DFT results

Task: estimate the r2SCAN result for Al3Au5Ag2 [C2/c, No. 15].
Answer: conventional cell volume (40 atoms) 674.0 Å³ and volume per atom 16.85 Å³

Q: What does LDA give for GaZn2Rh4Hf [P4/mmm, No. 123]?
A: The conventional cell volume (Z = 1) is 109.5 Å³.

Q: What does PBEsol give for Al6ZnSr2 [C2/m, No. 12]?
A: The conventional cell volume is 380.5 Å³, the number of atoms in the cell is 18 and the volume per atom is 21.14 Å³.

Task: estimate the MACE-MPA-0 (machine-learned potential) result for Cd3MgS4 [P-43m, No. 215].
Answer: conventional cell volume 203.9 Å³ and number of formula units Z 1

Task: estimate the r²SCAN+D3(BJ) result for W3MoSO7 [Pm].
Answer: conventional cell volume 148.7 Å³ and number of atoms in the cell 12

Q: What does MACE-MPA-0 (machine-learned potential) give for IrAl2 [Immm]?
A: The conventional cell volume (6 atoms) is 85.17 Å³.

Q: What does rVV10 give for AgGeSeS2 [C2/m]?
A: The conventional cell volume (Z = 4) is 476.0 Å³.

Q: What does r2SCAN give for aluminum nitride [F-43m, No. 216]?
A: The conventional cell volume is 83.29 Å³, the number of formula units Z is 4 and the volume per atom is 10.41 Å³.

Q: What does r²SCAN-L give for rock-salt sodium fluoride [Fm-3m, No. 225]?
A: The conventional cell volume is 96.80 Å³, the number of formula units Z is 4 and the volume per atom is 12.10 Å³.

Q: What does rMS-RPBEl give for AlCa2N4 [I4/mmm, No. 139]?
A: The conventional cell volume is 182.0 Å³ and the number of formula units Z is 2.

Q: What does r2SCAN give for Zn5NiSc6 [Cmmm, No. 65]?
A: The conventional cell volume (24 atoms) is 430.9 Å³ and the volume per atom is 17.95 Å³.

Task: estimate the r2SCAN result for Al5Pd2AgO10H2 [R-3m, No. 166].
Answer: conventional cell volume (hexagonal axes, 60 atoms) 563.4 Å³ and volume per atom 9.390 Å³

Q: What does SevenNet-l3i5 (machine-learned potential) give for Pt3Ir3W2 [P-6m2, No. 187]?
A: The conventional cell volume is 121.7 Å³, the number of atoms in the cell is 8 and the volume per atom is 15.21 Å³.

Q: What does r²SCAN+rVV10 give for BaLiSb [P63/mmc, No. 194]?
A: The conventional cell volume is 189.8 Å³ and the number of formula units Z is 2.

Task: estimate the LDA result for YAsO3 [R3m, No. 160].
Answer: conventional cell volume (hexagonal axes) 246.9 Å³ and number of formula units Z 3

Task: estimate the r²SCAN+D4 result for rhombohedral GST124.
Answer: conventional cell volume (hexagonal axes) 654.6 Å³ and number of atoms in the cell 21

Q: What does rev-vdW-DF2 give for PbBaO2 [Pma2, No. 28]?
A: The conventional cell volume is 159.9 Å³, the number of formula units Z is 2 and the volume per atom is 19.98 Å³.

Q: What does PET-OMat-S (machine-learned potential) give for Cd3SeTe2 [C2/c]?
A: The conventional cell volume is 663.3 Å³ and the number of formula units Z is 4.

Q: What does revPBE give for YRe2SiC [Cmcm]?
A: The conventional cell volume (20 atoms) is 317.8 Å³.

Q: What does PET-OMAD-S (machine-learned potential) give for CaIrZn [Imma]?
A: The conventional cell volume is 209.4 Å³ and the number of formula units Z is 4.

Q: What does r2SCAN give for TiBN [Cmcm, No. 63]?
A: The conventional cell volume is 101.8 Å³, the number of atoms in the cell is 12 and the volume per atom is 8.480 Å³.

Q: What does PBEsol give for AuRb2Cl [P4/mmm, No. 123]?
A: The conventional cell volume is 123.8 Å³ and the number of formula units Z is 1.

Task: estimate the r²SCAN+rVV10 result for ZrGe3O8 [Cmmm, No. 65].
Answer: conventional cell volume (24 atoms) 243.3 Å³ and volume per atom 10.14 Å³

Q: What does r²SCAN+rVV10 give for Zn3HgTe4 [P3m1, No. 156]?
A: The conventional cell volume is 237.5 Å³ and the number of atoms in the cell is 8.

Task: estimate the PET-OMat-S+D3(BJ) (machine-learned potential) result for rock-salt potassium bromide [Fm-3m, No. 225].
Answer: conventional cell volume 283.6 Å³ and number of formula units Z 4

Q: What does PBEsol give for PtPdY2 [Fm-3m, No. 225]?
A: The conventional cell volume (16 atoms) is 329.9 Å³.

Task: estimate the PBE+U result for Fe6Ca2BaO12 [P-6, No. 174].
Answer: conventional cell volume (Z = 1) 240.9 Å³

Task: estimate the PBE result for Mn3VO8 [Pmmm, No. 47].
Answer: conventional cell volume 114.8 Å³ and number of atoms in the cell 12

Q: What does r2SCAN give for Mo2Ta [I4/mmm, No. 139]?
A: The conventional cell volume (6 atoms) is 97.92 Å³ and the volume per atom is 16.32 Å³.

Task: estimate the r2SCAN result for BeLa2P4 [I-42d, No. 122].
Answer: conventional cell volume (28 atoms) 605.6 Å³

Q: What does r2SCAN give for TiHfSiSe2 [P4/nmm, No. 129]?
A: The conventional cell volume (Z = 2) is 188.5 Å³.

Q: What does PET-OMat-S (machine-learned potential) give for CuLi3Ni8 [P-3m1, No. 164]?
A: The conventional cell volume (12 atoms) is 132.4 Å³ and the volume per atom is 11.03 Å³.